We ran r2SCAN + spin-orbit coupling on NaY₂TaO₆ (space group R3) and found that its r2SCAN E_g w/ SOC is 4.98 eV.
When Ag₃TaSe₄ (space group P4̄3m) is calculated with r2SCAN + spin-orbit coupling, the r2SCAN E_g w/ SOC is 1.86 eV.